Simulation summary

We ran PBEsol on CuSn₂ (space group C2/m) and found that its electron-phonon coupling constant λ is 0.607 and its electron mean free path λ (300 K) is 8.574 nm.
When ordered Zr₀.₅Ti₀.₅N (space group Pmmn) is calculated with r²SCAN, the electron-phonon coupling constant λ is 0.976 and the electron mean free path λ (300 K) is 3.148 nm.
When VWIrNi (space group Pmmm) is calculated with r²SCAN, the electron-phonon coupling constant λ is 0.362 and the electron mean free path λ (300 K) is 8.302 nm.
We ran PBEsol on Cu (copper) (space group Fm-3m) ([110] axis strained uniaxially by +1%) and found that its electron-phonon coupling constant λ is 0.121 and its electron mean free path λ (300 K) is 40.59 nm. In the lab, unstrained Cu (Fm-3m) shows an electron–phonon coupling constant of 0.08 (femtosecond pump-probe reflectivity).
When ordered PdTeSe₀.₅S₀.₅ (space group Pm) is calculated with r²SCAN, the electron-phonon coupling constant λ is 0.504 and the electron mean free path λ (300 K) is 5.483 nm.
We ran PBEsol on Ti4C3O (space group Cmmm) and found that its electron-phonon coupling constant λ is 0.365 and its electron mean free path λ (300 K) is 8.125 nm.
We ran r²SCAN on Ta₂CN (space group Amm2) and found that its electron-phonon coupling constant λ is 0.571 and its electron mean free path λ (300 K) is 4.831 nm.